DFT results

[HSEsol] griceite (LiF): Debye characteristic temperature = 755 K; vs measured: Debye temperature 732 K (calorimetric, low-temperature limit)
[HSE06+D3] cubic GaAs: Debye characteristic temperature = 356 K; vs measured: Debye temperature 360 K (300 K)